Compound	Space group	Functional	Remark	Result
tetragonal Ga4CuRh5	P4/mmm	PET-OMat-S (machine-learned potential)	-	volume of the unit cell 138.1 Å³; number of formula units Z 1
trigonal Sc2Zn3N4	P3m1	r²SCAN	-	unit cell volume 102.3 Å³; number of formula units Z 1; volume per atom 11.37 Å³
tetragonal SnCdTl2Te4	I-42m	PET-OMAD-S (machine-learned potential)	-	cell volume (16 atoms) 649.9 Å³
Si5C2Sn3	Cm	r²SCAN	-	volume of the unit cell 375.8 Å³; number of formula units Z 2
tetragonal MgSnO2	P4/nmm	PBE+D3(BJ)	-	unit-cell volume (Z = 2) 115.6 Å³; volume per atom 14.45 Å³
rhombohedral PbB2GeO6	R-3	GGA-PBEsol	-	cell volume (hexagonal axes, 30 atoms) 330.8 Å³
rhombohedral TiMoC2	R-3m	DFT-LDA	-	unit cell volume (hexagonal axes, 12 atoms) 118.1 Å³; volume per atom 9.843 Å³
BeZn4S4Te	R3m	MACE-MPA-0 (machine-learned potential)	-	volume of the conventional unit cell (hexagonal axes) 618.8 Å³; number of atoms in the cell 30; volume per atom 20.63 Å³
monoclinic ordered BiSbS0.5Se0.5Te2	Cm	PBEsol+D3(BJ)	-	unit cell volume (20 atoms) 575.3 Å³; volume per atom 28.77 Å³
rhombohedral AgAuI2	R3m	GGA-PBEsol	-	volume of the conventional unit cell (hexagonal axes, 12 atoms) 394.7 Å³
monoclinic Cd2OF2	Cc	rev-vdW-DF2	-	conventional cell volume 299.8 Å³; number of atoms in the cell 20
Cd5ZnS5Se	P2	r²SCAN	-	conventional cell volume 298.6 Å³; number of formula units Z 1; volume per atom 24.88 Å³
NaAsSeTe	P3m1	GGA-PBEsol	-	unit cell volume 132.1 Å³; number of atoms in the cell 4
GeF4	I4/mmm	PBE+D3(BJ)	doubtful	volume of the conventional unit cell 132.7 Å³; number of atoms in the cell 10
tetragonal Be3Pt	I4/mmm	r²SCAN	-	unit cell volume (Z = 2) 79.52 Å³
monoclinic Al8Co2Rh4PtRu	P2/m	PET-OMat-S (machine-learned potential)	-	cell volume 211.2 Å³; number of formula units Z 1
Hf2ZrSnO8	P1	r²SCAN	-	cell volume V (Z = 1) 140.0 Å³
CuSn2	Fm-3m	MACE-MPA-0 (machine-learned potential)	-	cell volume (12 atoms) 280.7 Å³; volume per atom 23.39 Å³
orthorhombic Al3V4Er2C3	Cmcm	GGA-PBE	-	volume of the conventional unit cell (Z = 4) 681.6 Å³; volume per atom 14.20 Å³
Y2MgAl	P4/mmm	PET-OMat-S (machine-learned potential)	-	volume of the unit cell 101.3 Å³; number of formula units Z 1
monoclinic PtFeSb4	P2/m	r²SCAN	-	unit-cell volume (Z = 1) 134.0 Å³; volume per atom 22.33 Å³
orthorhombic Ni2FeTa	Amm2	BEEF-vdW	-	unit cell volume 199.4 Å³; number of atoms in the cell 16
hexagonal WN	P6_3mc	WC	-	unit cell volume 46.61 Å³; number of atoms in the cell 4
trigonal Al3PSb2	P3m1	LAK	-	unit cell volume 326.5 Å³; number of formula units Z 2